DFT results

Compound & Space group & System & Functional & Remark & Highest zone-center phonon [cm⁻¹] \\
\hline
ScTi2MnO6 & #146 & - & SevenNet-l3i5 (machine-learned potential) & without LO-TO splitting & 490 \\
L12-ordered CoPd3 & - & - & HSEsol & without LO-TO splitting & 234 \\
CoGaV3Se8 & R3m & - & r2SCAN meta-GGA & without LO-TO splitting & 338 \\
AgFeF4 & Cmcm & - & r2SCAN+U & without LO-TO splitting & 554 \\
La2O2Se & P-3m1 & at 0.5 GPa & r2SCAN meta-GGA & without LO-TO splitting & 392 \\
Ba2CoAgN & P4/mmm & - & HSE06 hybrid DFT & without LO-TO splitting & 736 \\
Tl2PbCl6 & #164 & - & r2SCAN meta-GGA & without LO-TO splitting & 273 \\
BaSrMgTe3 & #63 & - & PET-MAD-S 1.6 (machine-learned potential) & without LO-TO splitting & 271 \\
Cr2(SO4)3 & #148 & - & r2SCAN+U & without LO-TO splitting & 1264 \\
ordered Mg0.4Zn0.6S0.8Se0.2 & #44 & - & r2SCAN meta-GGA & without LO-TO splitting & 411 \\
Co3Pt2Ni3 & #160 & - & PET-OMat-S (machine-learned potential) & without LO-TO splitting & 281 \\
Hf4InBi & #65 & - & PET-MAD-S 1.6 (machine-learned potential) & without LO-TO splitting & 159 \\